Simulation summary

Formula, Space group, Theory, Unit-cell volume [Å³], Number of formula units Z, Volume per atom [Å³]
Mn2B, "I4/mcm, #140", r²SCAN, 102.7, 4, 8.556